Computed values

hybrid DFT (HSE06) predicts that AgErS₂ (space group I4₁md) has an optical permittivity ε_opt of 6.42, an optical index n of 2.53, a birefringence Δn of 0.113, a normal-incidence reflectance below the band gap of 0.188 and an optical polarizability of 13.2 Å³ per formula unit.